Q: What does DFT (r2SCAN) give for HgMgS₂ in R3m?
A: The average on-site IFC (Mg) is 103 N/m, the average on-site IFC (Hg) is 72 N/m and the average on-site IFC (S) is 119 N/m.

Q: What does r²SCAN+rVV10 give for TcO₃F (pertechnetyl fluoride) in P2₁/c?
A: The average on-site IFC (Tc) is 997 N/m, the average on-site IFC (O) is 311 N/m and the average on-site IFC (F) is 146 N/m.

Q: What does DFT (r2SCAN) give for GdScO3 in Pnma?
A: The average on-site IFC (Gd) is 210 N/m, the average on-site IFC (Sc) is 272 N/m and the average on-site IFC (O) is 169 N/m.

Task: estimate the DFT (r2SCAN) result for CuAl₂O₄ (copper aluminate) in I4₁/amd.
Answer: average on-site IFC (Cu) 150 N/m, average on-site IFC (Al) 319 N/m and average on-site IFC (O) 262 N/m

Task: estimate the r²SCAN+rVV10 result for Zn(N3)2 in P21/c.
Answer: average on-site IFC (Zn) 164 N/m and average on-site IFC (N) 723 N/m

Q: What does r²SCAN+U give for CoZnSr₃O₆ in C2/c?
A: The average on-site IFC (Sr) is 135 N/m, the average on-site IFC (Zn) is 114 N/m, the average on-site IFC (Co) is 496 N/m and the average on-site IFC (O) is 158 N/m.

Q: What does DFT (r2SCAN) give for Ru₂ZnBa₆O₁₂ in C2/m?
A: The average on-site IFC (Ba) is 108 N/m, the average on-site IFC (Zn) is 131 N/m, the average on-site IFC (Ru) is 525 N/m and the average on-site IFC (O) is 144 N/m.

Task: estimate the DFT (r2SCAN) result for BaSCNCl in P2₁/m.
Answer: average on-site IFC (Ba) 68 N/m, average on-site IFC (C) 757 N/m, average on-site IFC (N) 585 N/m, average on-site IFC (S) 221 N/m and average on-site IFC (Cl) 43 N/m

Q: What does DFT (r2SCAN) give for Ni₃Nb₃C in Fd3̄m?
A: The average on-site IFC (Nb) is 176 N/m, the average on-site IFC (Ni) is 130 N/m and the average on-site IFC (C) is 270 N/m.

Task: estimate the DFT (r2SCAN) result for Sc₂Ag₃YSe₆ in C2/m.
Answer: average on-site IFC (Ag) 18 N/m, average on-site IFC (Y) 107 N/m, average on-site IFC (Sc) 90 N/m and average on-site IFC (Se) 86 N/m

Task: estimate the DFT (r2SCAN) result for Li₃SbS₃ (lithium thioantimonite) in Pna2₁.
Answer: average on-site IFC (Li) 37 N/m, average on-site IFC (Sb) 179 N/m and average on-site IFC (S) 100 N/m

Task: estimate the r²SCAN+rVV10 result for Al₄GaSb₅ in Imm2.
Answer: average on-site IFC (Ga) 126 N/m, average on-site IFC (Al) 134 N/m and average on-site IFC (Sb) 149 N/m